DFT results

crystal & symmetry & case & method & remark & result \\
\hline
Cl$_2$Hg$_3$Te$_2$ & I2$_1$3, #199 & - & r²SCAN+rVV10 & without LO-TO splitting & highest zone-center phonon 185 cm⁻¹ \\
MgCdSeS & P3m1 & holes & r²SCAN + SOC & - & highest power factor over relaxation time (with a coefficient of at least 100 microvolt per K, 600 K) 17 ×10¹⁰ W/(m K² s) \\
Cl$_6$HgNpPb & P$\bar{3}$1c, #163 & - & r²SCAN+rVV10 & - & site moments (Np) 2.90 μB \\
Li$_7$NbO$_6$ & R3, #146 & vacant oxygen site (Va$_\text{O}$), Wyckoff site 9b, x = 0.05, y = 0.68, z = 0.1 & r²SCAN with HSE06 band edges & The perfect crystal gains by a distortion that a defect or a carrier set off in another calculation, so it is probably unstable at 0 K, and these numbers are for the undistorted form & transition level above valence band (+2/+1) 3.24 eV; transition level below conduction band (+2/+1) 2.12 eV; transition level above valence band (+1/0) 4.10 eV; transition level below conduction band (+1/0) 1.26 eV; transition level above valence band (0/-1) 4.71 eV; transition level below conduction band (0/-1) 0.65 eV \\